DFT results

Q: What does MS-PBEl give for Sc8Zr2ZnHg in I4/mmm?
A: The theoretical E_gap is 0.00 eV.

Q: What does HSEsol give for trigonal CaGe2YZn2 in P-3m1, No. 164 (on the lattice of CaYCu2Ge2)?
A: The theoretical E_gap is 0.00 eV.

Q: What does HSE06 give for tetragonal CmMnSbO in P4/nmm, No. 129?
A: The theoretical E_gap is 0.95 eV.

Q: What does HSE06 give for monoclinic F7LaMn in P2_1/c, No. 14?
A: The theoretical E_gap is 5.38 eV.

Task: estimate the HSE06 result for NaLi3Be2TeS3 in Cm.
Answer: theoretical E_gap 4.04 eV

Task: estimate the HSE06 result for trigonal Fr2H6LiMn in P-3m1, No. 164.
Answer: theoretical E_gap 2.76 eV

Task: estimate the HSE06 result for triclinic Cu4Mg2O21V6 in P1, No. 1.
Answer: theoretical E_gap 3.36 eV

Q: What does HSEsol give for CdAsP in I212121?
A: The theoretical E_gap is 1.07 eV.